Simulation summary

Crystal; Symmetry; Method; Result
Al5InLa5; P-6m2, hexagonal; r²SCAN; "number of 5p electrons per indium atom in filled states 2.2; band center ε_5p − EF of occupied In states -1.06 eV; number of 3p electrons per aluminum atom in filled states 2.1; band center ε_3p − EF of occupied Al states -2.59 eV"
Na4B2O5; C2/c; r²SCAN; "number of 2p electrons per boron atom in filled states 1.1; normalized first moment of the occupied B 2p projected density of states about the VBM -4.03 eV; number of 2p electrons per oxygen atom in filled states 5.1; normalized first moment of the occupied O 2p projected density of states about the VBM -2.29 eV"
ScLa3S6; R-3, rhombohedral; r²SCAN+rVV10; "number of 5d electrons per lanthanum atom in filled states 1.7; number of 4f electrons per lanthanum atom in filled states 0.2; normalized first moment of the occupied La 4f projected density of states about the VBM -0.90 eV; number of 3d electrons per scandium atom in filled states 1.6; number of 3p electrons per sulfur atom in filled states 4.8; normalized first moment of the occupied S 3p projected density of states about the VBM -1.37 eV"
La3Co7Pd2; R-3m; r²SCAN; "number of 4d electrons per palladium atom in filled states 9.3; band center ε_4d − EF of occupied Pd states -3.33 eV"
NiFeLa; Imma, orthorhombic; r²SCAN; "number of 3d electrons per iron atom in filled states 6.7; band center ε_3d − EF of occupied Fe states -2.66 eV"
Fe2Cu3CaSb2O12; Pn-3, cubic; r²SCAN+U; "number of 5p electrons per antimony atom in filled states 1.1; normalized first moment of the occupied Sb 5p projected density of states about the VBM -5.14 eV; number of 2p electrons per oxygen atom in filled states 5.2; normalized first moment of the occupied O 2p projected density of states about the VBM -2.88 eV"
Y2Ti4Si3N3; C2/c; r²SCAN; "number of 4d electrons per yttrium atom in filled states 2.0; band center ε_4d − EF of occupied Y states -3.15 eV; number of 3d electrons per titanium atom in filled states 2.7; band center ε_3d − EF of occupied Ti states -2.76 eV; number of 3p electrons per silicon atom in filled states 3.0; band center ε_3p − EF of occupied Si states -3.87 eV"
YRuPdGe2; I-4m2; r²SCAN; "number of 4s electrons per germanium atom in filled states 1.3; band center ε_4s − EF of occupied Ge states -9.64 eV; number of 4p electrons per germanium atom in filled states 2.9; band center ε_4p − EF of occupied Ge states -3.90 eV"
Cu2PtLa8; C2/m, monoclinic; r²SCAN; "number of 3d electrons per copper atom in filled states 9.6; band center ε_3d − EF of occupied Cu states -3.21 eV"
tetrachlorostannane; P21/c, monoclinic; r²SCAN+rVV10; "number of 5s electrons per tin atom in filled states 1.0; normalized first moment of the occupied Sn 5s projected density of states about the VBM -7.80 eV; number of 5p electrons per tin atom in filled states 1.7; number of 3p electrons per chlorine atom in filled states 5.4; normalized first moment of the occupied Cl 3p projected density of states about the VBM -1.15 eV"
Ru3Ca8N8; C2/m, monoclinic; r²SCAN; "number of 4d electrons per ruthenium atom in filled states 6.7; normalized first moment of the occupied Ru 4d projected density of states about the VBM -3.63 eV; number of 2p electrons per nitrogen atom in filled states 4.4; normalized first moment of the occupied N 2p projected density of states about the VBM -3.82 eV"
Cr3W2B4; P21/c, monoclinic; r²SCAN; "number of 5d electrons per tungsten atom in filled states 4.8; band center ε_5d − EF of occupied W states -4.18 eV; number of 3d electrons per chromium atom in filled states 5.1; band center ε_3d − EF of occupied Cr states -2.96 eV; number of 2p electrons per boron atom in filled states 2.6; band center ε_2p − EF of occupied B states -5.05 eV"
Sn2PdLa2; C2/m, monoclinic; r²SCAN; "number of 5d electrons per lanthanum atom in filled states 2.0; band center ε_5d − EF of occupied La states -2.13 eV; number of 4f electrons per lanthanum atom in filled states 0.2; band center ε_4f − EF of occupied La states -1.54 eV; number of 4d electrons per palladium atom in filled states 9.3; band center ε_4d − EF of occupied Pd states -3.16 eV"
LaY2Pd; P4/mmm; r²SCAN; "number of 5d electrons per lanthanum atom in filled states 2.5; band center ε_5d − EF of occupied La states -0.91 eV; number of 4f electrons per lanthanum atom in filled states 0.1; band center ε_4f − EF of occupied La states -0.54 eV; number of 4d electrons per yttrium atom in filled states 1.9; band center ε_4d − EF of occupied Y states -1.58 eV"
Sn3Cu4Ca2Ge; P-4m2, tetragonal; r²SCAN; "number of 3d electrons per copper atom in filled states 9.7; band center ε_3d − EF of occupied Cu states -3.31 eV; number of 5s electrons per tin atom in filled states 1.6; band center ε_5s − EF of occupied Sn states -7.54 eV; number of 5p electrons per tin atom in filled states 3.4; band center ε_5p − EF of occupied Sn states -2.73 eV"
HfScAs2; R-3m, rhombohedral; r²SCAN; "number of 3d electrons per scandium atom in filled states 1.9; band center ε_3d − EF of occupied Sc states -3.19 eV; number of 5d electrons per hafnium atom in filled states 3.0; number of 4s electrons per arsenic atom in filled states 1.5; band center ε_4s − EF of occupied As states -11.85 eV; number of 4p electrons per arsenic atom in filled states 3.9"
Hf2NbGe6; C222; r²SCAN; "number of 4p electrons per germanium atom in filled states 2.6; band center ε_4p − EF of occupied Ge states -3.45 eV"
MnTeF2; R-3m; r²SCAN+U+rVV10; "number of 2p electrons per fluorine atom in filled states 5.7; band center ε_2p − EF of occupied F states -6.03 eV"
NiSmSi2; Cmcm, orthorhombic; r²SCAN; "number of 5d electrons per samarium atom in filled states 2.4; band center ε_5d − EF of occupied Sm states -2.83 eV; number of 3d electrons per nickel atom in filled states 8.9; band center ε_3d − EF of occupied Ni states -2.57 eV; number of 3p electrons per silicon atom in filled states 2.9; band center ε_3p − EF of occupied Si states -3.58 eV"
U3AlCs2O12; R-3m, rhombohedral; r²SCAN; "number of 5p electrons per cesium atom in filled states 5.9; band center ε_5p − EF of occupied Cs states -6.59 eV; number of 3p electrons per aluminum atom in filled states 0.6; band center ε_3p − EF of occupied Al states -3.82 eV; number of 6d electrons per uranium atom in filled states 1.7; band center ε_6d − EF of occupied U states -3.15 eV"
CeB2O4Cl; P-1, triclinic; r²SCAN+U; "number of 5d electrons per cerium atom in filled states 1.1; normalized first moment of the occupied Ce 5d projected density of states about the VBM -4.63 eV; number of 4f electrons per cerium atom in filled states 1.2; normalized first moment of the occupied Ce 4f projected density of states about the VBM -0.25 eV; number of 2p electrons per boron atom in filled states 1.1; normalized first moment of the occupied B 2p projected density of states about the VBM -7.32 eV"
Ba2RhAgGa; P4/nmm; r²SCAN; "number of 5p electrons per barium atom in filled states 6.0; band center ε_5p − EF of occupied Ba states -14.19 eV; number of 4d electrons per rhodium atom in filled states 8.5; band center ε_4d − EF of occupied Rh states -2.35 eV; number of 4d electrons per silver atom in filled states 9.9; band center ε_4d − EF of occupied Ag states -5.31 eV"
Ti2RuGa3; P63/mmc; r²SCAN; "number of 4p electrons per gallium atom in filled states 2.4; band center ε_4p − EF of occupied Ga states -3.99 eV"
OsAcNa2O6; P21/c, monoclinic; r²SCAN; "number of 6d electrons per actinium atom in filled states 1.1; band center ε_6d − EF of occupied Ac states -3.96 eV; number of 5f electrons per actinium atom in filled states 0.5; band center ε_5f − EF of occupied Ac states -3.34 eV; number of 5d electrons per osmium atom in filled states 4.8; band center ε_5d − EF of occupied Os states -6.34 eV"